## CeNi3RhB (P6/mmm, No. 191)
DFT (r2SCAN) results
remark: the magnetic order is undecided
total spin moment: 0.34 μB/formula unit

## Al2SbAs (I-42d, No. 122)
HSEsol results
total spin moment: 0.00 μB/formula unit

## TlBaSrYCu2O7 (Pm, No. 6)
r2SCAN+U results
total spin moment: 0.00 μB/formula unit

## LiCrO2 (C2/m, No. 12)
rev-vdW-DF2 results
total spin moment: 0.00 μB/formula unit

## Ti2Cu (I4/mmm, No. 139)
DFT (r2SCAN) results
total spin moment: 0.00 μB/formula unit

## NaMn2Te3 (P-3m1)
DFT (r2SCAN) results
total spin moment: 9.0 μB/formula unit

## Ba3ScFe2O9 (P-3m1, No. 164)
hybrid DFT (HSE06) results
total spin moment: 7.00 μB/formula unit

## Ni5Pd4 (I4/mmm, No. 139)
DFT (r2SCAN) results
total spin moment: 5.48 μB/formula unit

## MnPd3Zn (Cmcm, No. 63)
DFT (r2SCAN) results
total spin moment: 0.00 μB/formula unit

## NaMgZn2GaO5 (P21, No. 4)
DFT (r2SCAN) results
total spin moment: 0.00 μB/formula unit

## LiAlHO (P2/m, No. 10)
r2SCAN+rVV10 results
total spin moment: 0.00 μB/formula unit

## Ce2PaS6 (Immm, No. 71)
DFT (r2SCAN) results
total spin moment: 0.00 μB/formula unit

## Fe3GaGe2 (P6/mmm, No. 191)
DFT (LDA) results
remark: other calculations of this phase find no net moment
total spin moment: 4.21 μB/formula unit

## VW6O12 (R-3, No. 148)
r2SCANh results
total spin moment: 0.00 μB/formula unit

## AgBaSF (P4/nmm, No. 129)
hybrid DFT (HSE06) results
total spin moment: 0.00 μB/formula unit

## NbWB2 (I41md, No. 109)
DFT (r2SCAN) results
total spin moment: 0.00 μB/formula unit